DFT results

RbFeSe₂ in C2/c, No. 15 by r2SCAN+rVV10 → m_e* 4.60 m₀
51R-SiC, uniaxial [0001] strain of +1.2% by r2SCAN meta-GGA (remark: doubtful: the result may have an error that comes from the set-up or the analysis) → m_e* 0.57 m₀ [measured: unstrained SiC (alpha, wurtzite, P63mc): electron mass = 0.6 m_e (300 K)]
MgCoO(PO₄) in P-1, No. 2 by r2SCAN+U → m_e* 6.50 m₀
C₁₁H₁₂Cl₂N₆O in P-1, No. 2 by r2SCAN+rVV10 → m_e* 4.00 m₀
HgScPuO6 in P-31c by r2SCAN meta-GGA → m_e* 1.80 m₀
C₇H₉NO₂S in P1, No. 1, at a pressure of 1 GPa by r2SCAN+D3(BJ) (remark: doubtful: the cell isn't fully relaxed) → m_e* 2.02 m₀
theta-Al₂O₃ in C2/m, No. 12 by r2SCAN meta-GGA → m_e* 0.40 m₀
MgSeO₄ in I-4, No. 82 by r2SCAN meta-GGA → m_e* 0.65 m₀